crystal	symmetry	theory	remark	result
SeS	No. 123	AM05	-	unit cell volume 38.27 Å³; number of atoms in the cell 2
TmRu	No. 221	r2SCAN	-	unit cell volume 36.80 Å³; number of formula units Z 1; volume per atom 18.40 Å³
LaB4C4	P-6m2	LDA	-	unit cell volume 112.8 Å³; number of formula units Z 1
VFeB3	Cmcm	PBE	-	unit cell volume (20 atoms) 157.6 Å³
CsTl2CrTe3	Pm	r2SCAN	-	unit cell volume (14 atoms) 567.7 Å³; volume per atom 40.55 Å³
Li₅Ag	No. 12	r2SCAN	-	unit cell volume 213.6 Å³; number of formula units Z 2
KTlO2	R-3m	PBE	-	unit cell volume (hexagonal axes) 197.4 Å³; number of formula units Z 3; volume per atom 16.45 Å³
Na₂ClF	No. 123	optB88-vdW	-	unit cell volume 72.98 Å³; number of formula units Z 1
zinc-blende ZnSe	F-43m	revPBE	-	unit cell volume 192.7 Å³; number of formula units Z 4; volume per atom 24.08 Å³
ZrV2N	P4/nmm	r2SCAN+SOC	-	unit cell volume (Z = 2) 104.2 Å³
Al4S3Se3	P2/m	PBE+D3(BJ)	-	unit cell volume 197.8 Å³; number of formula units Z 1
Ca₃MnBr₈	No. 166	r2SCAN+U+rVV10	-	unit cell volume (hexagonal axes, Z = 3) 1113 Å³
Bi₇Al₁₆TaSe₃₂	No. 79	HSEsol	-	unit cell volume (Z = 2) 3044 Å³; volume per atom 27.18 Å³
GdOI	Fddd	PBE+U	-	unit cell volume (Z = 16) 1138 Å³
LuAg2	I4/mmm	AM05	-	unit cell volume (6 atoms) 117.5 Å³
Sr₂ZrTiO₆	No. 225	PBE	-	unit cell volume 532.5 Å³; number of atoms in the cell 40
ZrPdGe	No. 62	MACE-MPA-0 (machine-learned potential)	-	unit cell volume (12 atoms) 208.3 Å³
Ag2Au2Sn	Cm	HSE06	-	unit cell volume 186.9 Å³; number of atoms in the cell 10; volume per atom 18.69 Å³
La3Si3Sb	C2/m	r2SCAN	-	unit cell volume 771.7 Å³; number of formula units Z 4
CaIn2SnBi2	Pmc21	PBEsol	-	unit cell volume 354.5 Å³; number of atoms in the cell 12
In4AlN3Sb2	Cm	PBEsol	-	unit cell volume (20 atoms) 395.8 Å³; volume per atom 19.79 Å³
BiSb₅Se₃Te₆	No. 8	PET-OMAD-S+D3(BJ) (machine-learned potential)	-	unit cell volume (Z = 2) 849.8 Å³
Ni	-	PBE	-	unit cell volume 43.53 Å³; number of atoms in the cell 4; volume per atom 10.88 Å³
AgAsO3	C2/m	r2SCAN	-	unit cell volume (Z = 4) 243.2 Å³; volume per atom 12.16 Å³
AlS	No. 160	HSE06+D3	-	unit cell volume (hexagonal axes, 12 atoms) 250.3 Å³
Zr₅S₂Se₈	No. 164	PBE+D3(BJ)	doubtful	unit cell volume 355.2 Å³; number of formula units Z 1; volume per atom 23.68 Å³
Ta₂Mo₃Co₃	No. 38	PET-OMat-S (machine-learned potential)	-	unit cell volume 232.5 Å³; number of atoms in the cell 16; volume per atom 14.53 Å³
Hg₄S₃Te	No. 160	Stillinger-Weber (force field)	-	unit cell volume (hexagonal axes) 646.3 Å³; number of formula units Z 3; volume per atom 26.93 Å³
anatase HfO₂	-	SevenNet-l3i5 (machine-learned potential)	-	unit cell volume (12 atoms) 169.9 Å³; volume per atom 14.16 Å³
Ca₄SeTe₃	No. 115	PET-OMAD-S (machine-learned potential)	-	unit cell volume 286.1 Å³; number of formula units Z 1
BeZnSe2	P3m1	PBE	-	unit cell volume 81.83 Å³; number of formula units Z 1
TiWV₂C₄	No. 12	PBEsol	-	unit cell volume 150.1 Å³; number of atoms in the cell 16